DFT results

Formula, Space group, Functional, Result
Mg4 Se5 Zn1, R3m, DFT-PBEsol, "unit cell volume (hexagonal axes, 30 atoms) 761.0 Å³; volume per atom 25.37 Å³"
BaMg2Ag3, P4/mmm, DFT-r2SCAN, conventional cell volume (Z = 1) 134.1 Å³
As2 Ga1 In1, P4/mmm, DFT-r2SCAN, unit-cell volume 87.69 Å³; number of formula units Z 1; volume per atom 21.92 Å³
Ir1 K1 Se2, R-3m, r2SCAN+rVV10, cell volume V (hexagonal axes) 269.8 Å³; number of atoms in the cell 12; volume per atom 22.48 Å³
B2 Cr1 Re1, Amm2, SOGGA11, unit cell volume 76.80 Å³; number of formula units Z 2
Ba3MgSb2O9, P63/mmc, r2SCANh, volume of the unit cell (Z = 2) 426.6 Å³
Ca2 Ga3 Ge1, Cm, DFT-r2SCAN, volume of the conventional unit cell (Z = 2) 254.4 Å³
Cu1 Li1 Pd1 Si1, F-43m, DFT-r2SCAN, cell volume 196.8 Å³; number of atoms in the cell 16